First-principles data

Within r²SCAN, In7GeIrO8 (F-43m, #216) is found to have a vibrational entropy S_vib at T = 50 K of 42 J/(mol K), a vibrational entropy S_vib at T = 100 K of 134 J/(mol K), a vibrational entropy S_vib at T = 200 K of 303 J/(mol K), a vibrational entropy S_vib at T = 298 K of 435 J/(mol K), a vibrational entropy S_vib at T = 600 K of 704 J/(mol K) and a vibrational entropy S_vib at T = 1000 K of 913 J/(mol K).
Within r²SCAN, Ag2InF6 (P42/mnm, #136) is found to have an E_hull of 27 meV/atom, an atomization energy per atom of 3.42 eV atom⁻¹, an electronic DOS g(EF) of 0.32 per eV per atom, a γ_band of 6.84 mJ/(mol K²) and a calculated density of 5.42 g/cm^3.
RbTaCl6 (C2/c) was studied in r2SCAN+rVV10, where its vibrational entropy S_vib at T = 50 K equals 56.0 J/(mol K), its vibrational entropy S_vib at T = 100 K equals 128.8 J/(mol K), its vibrational entropy S_vib at T = 200 K equals 235.2 J/(mol K), its vibrational entropy S_vib at T = 298 K equals 307.2 J/(mol K), its vibrational entropy S_vib at T = 600 K equals 441.6 J/(mol K) and its vibrational entropy S_vib at T = 1000 K equals 542.4 J/(mol K).
Sr2Zn3InGe4 (P-4m2, #115) was studied in r²SCAN, where its E_hull equals 36 meV/atom, its atomization energy per atom equals 2.98 eV atom⁻¹, its electronic DOS g(EF) equals 0.17 per eV per atom, its γ_band equals 4.1 mJ/(mol K²) and its calculated density equals 5.98 g/cm^3.
Ca2AuPd (P4/mmm, #123) was studied in r²SCAN, where its lowest zone-centre optic mode frequency (negative when imaginary) equals 30.62 cm-1, its mean linear thermal expansivity at 300 K equals 19.79 ppm/°C, its Grüneisen coefficient at a temperature of 300 K equals 1.919, its heat capacity at 300 K under constant pressure equals 101.16 J/(mol K) and its entropy at 298.15 K equals 181.44 J/(mol K).
Within r²SCAN, CaCoNiAs2 (I-4m2, #119) is found to have an E_hull of 1 meV/atom, an atomization energy per atom of 4.10 eV atom⁻¹, an electronic DOS g(EF) of 0.37 per eV per atom, a γ_band of 4.35 mJ/(mol K²) and a calculated density of 6.25 g/cm^3.
Within r²SCAN, Mg14MnCu (P-6m2, #187) is found to have an E_hull of 61 meV/atom, an atomization energy per atom of 1.90 eV atom⁻¹, an electronic DOS g(EF) of 0.37 per eV per atom, a γ_band of 13.9 mJ/(mol K²) and a calculated density of 2.27 g/cm^3.
Within r²SCAN, RhPtZn6 (Pmm2) is found to have an E_hull of 24 meV/atom, an atomization energy per atom of 2.88 eV atom⁻¹, an electronic DOS g(EF) of 0.30 per eV per atom, a γ_band of 5.60 mJ/(mol K²), a calculated density of 10.41 g/cm^3 and a ΔEf with SOC of -0.380 eV atom⁻¹.
Within r²SCAN, Ag2ScZr2S6 (P-31m, #162) is found to have an E_hull of 78 meV/atom, an atomization energy per atom of 4.98 eV atom⁻¹, an electronic DOS g(EF) of 0.35 per eV per atom, a γ_band of 9.0 mJ/(mol K²) and a calculated density of 4.64 g/cm^3.
Within a learned potential, harmonic, on a structure that the potential relaxed and DFT didn't, Mo6CuGe (Pm-3) (element: Ge) is found to have a MLIP ratio of the top to the bottom of the first phonon gap (1 if gapless) of 1, a zero-point vibrational energy (ZPVE) from a machine-learning interatomic potential of 35.8 meV/atom, a vibrational entropy at 298 K from a machine-learning potential of 230.4 J/(mol K), a MLIP-predicted mean germanium phonon frequency of 199 cm-1 and an rms displacement of Ge along one axis at 298 K from a machine-learned potential of 0.061 Å.
CsKNi(CN)4 (C2/c, #15) was studied in r²SCAN, where its vibrational entropy S_vib at T = 50 K equals 54 J/(mol K), its vibrational entropy S_vib at T = 100 K equals 125 J/(mol K), its vibrational entropy S_vib at T = 200 K equals 231 J/(mol K), its vibrational entropy S_vib at T = 298 K equals 309 J/(mol K), its vibrational entropy S_vib at T = 600 K equals 465 J/(mol K) and its vibrational entropy S_vib at T = 1000 K equals 591 J/(mol K).
BaPt6B3 (P1, #1) was studied in r²SCAN, where its E_hull equals 71 meV/atom, its atomization energy per atom equals 5.93 eV atom⁻¹, its electronic DOS g(EF) equals 0.26 per eV per atom, its γ_band equals 6.1 mJ/(mol K²), its calculated density equals 13.56 g/cm^3 and its ΔEf with SOC equals -0.423 eV atom⁻¹.
CuIn4SnS8 (R3m, #160) was studied in r²SCAN, where its Cv(50 K) equals 102 J/(mol K), its Cv(100 K) equals 209 J/(mol K), its Cv(200 K) equals 298 J/(mol K), its Cv(298 K) equals 325 J/(mol K), its Cv(600 K) equals 343 J/(mol K) and its Cv(1000 K) equals 347 J/(mol K).
KAsO3 (P212121, #19) was studied in r²SCAN, where its vibrational entropy S_vib at T = 50 K equals 18.5 J/(mol K), its vibrational entropy S_vib at T = 100 K equals 47.5 J/(mol K), its vibrational entropy S_vib at T = 200 K equals 95.0 J/(mol K), its vibrational entropy S_vib at T = 298 K equals 130.5 J/(mol K), its vibrational entropy S_vib at T = 600 K equals 204.5 J/(mol K) and its vibrational entropy S_vib at T = 1000 K equals 264.5 J/(mol K).
Within r2SCAN+rVV10, amorphous InGeTe (atomic ratio In:Ge:Te = 15:15:70) (remark: a learned potential made the glass) is found to have a vibrational entropy at 300 K of 5.82 k_B per atom and a phonon zero-point energy of 18.9 meV/atom.
Within PBEsol+DMFT, TiAg2 (Cmcm, #63) (remark: not the ground state) is found to have an electronic heat capacity coefficient of 8.586 mJ/(mol K²).
Within r²SCAN, TiV2Fe3 (P4/mmm, #123) is found to have an E_hull of 38 meV/atom, an atomization energy per atom of 4.79 eV atom⁻¹, an electronic DOS g(EF) of 0.71 per eV per atom, a γ_band of 9.96 mJ/(mol K²) and a calculated density of 6.75 g/cm^3.
Within GGA-PBEsol, InGaSb2 (P3m1, #156) is found to have a lowest zone-centre optic mode frequency (negative when imaginary) of 31.72 cm-1, a mean linear thermal expansivity at 300 K of 5.261 ppm/°C, an in-plane (⊥ c) coefficient of linear thermal expansion at 300 K of 5.066 ppm/°C, a CTE ∥ c at 300 K of 5.652 ppm/°C, a Grüneisen coefficient at a temperature of 300 K of 0.573 and a heat capacity at 300 K under constant pressure of 96.36 J/(mol K).
Within r²SCAN, CaBi2RuO8 (P2/m) is found to have a vibrational entropy S_vib at T = 50 K of 23 J/(mol K), a vibrational entropy S_vib at T = 100 K of 74 J/(mol K), a vibrational entropy S_vib at T = 200 K of 181 J/(mol K), a vibrational entropy S_vib at T = 298 K of 270 J/(mol K), a vibrational entropy S_vib at T = 600 K of 456 J/(mol K) and a vibrational entropy S_vib at T = 1000 K of 602 J/(mol K).
Within r²SCAN, Sc5Pd2 (Ibam) is found to have an E_hull of 53 meV/atom, an atomization energy per atom of 4.56 eV atom⁻¹, an electronic DOS g(EF) of 0.97 per eV per atom, a γ_band of 15.96 mJ/(mol K²) and a calculated density of 4.96 g/cm^3.
Within PBEsol+DMFT, TiGe (P-6m2, #187) is found to have an electronic heat capacity coefficient of 18.124 mJ/(mol K²).
NiIn (P63/mmc, #194) was studied in PBEsol+DMFT, where its electronic heat capacity coefficient equals 3.050 mJ/(mol K²).
BaNiSn2 (R-3m, #166) was studied in r²SCAN, where its E_hull equals 53 meV/atom, its atomization energy per atom equals 3.80 eV atom⁻¹, its electronic DOS g(EF) equals 0.41 per eV per atom, its γ_band equals 3.84 mJ/(mol K²), its calculated density equals 6.63 g/cm^3 and its ΔEf with SOC equals -0.492 eV atom⁻¹.
Al(OH)2Br·2H2O (C2/c, #15) was studied in r2SCAN+rVV10, where its Cv(50 K) equals 31 J/(mol K), its Cv(100 K) equals 65 J/(mol K), its Cv(200 K) equals 124 J/(mol K), its Cv(298 K) equals 162 J/(mol K), its Cv(600 K) equals 215 J/(mol K) and its Cv(1000 K) equals 242 J/(mol K).